We ran r2SCAN+rVV10, harmonic on TlLaS2 (R-3m, no. 166) (element: Tl) and found that its r2SCAN first phonon gap ω_top/ω_bottom (no gap = 1) is 1.12, its zero-point vibrational energy (ZPVE) from the r2SCAN meta-GGA is 24.7 meV/atom, its DFT (r2SCAN) vibrational entropy at T = 298 K is 168.4 J/(mol K), its harmonic heat capacity C_V at 298 K (r2SCAN) is 95.6 J/(mol K), its thallium phonon band centre ω_av (r2SCAN) is 42 cm⁻¹ and its 1D u_rms(Tl) at 298 K (r2SCAN+rVV10) is 0.156 Å.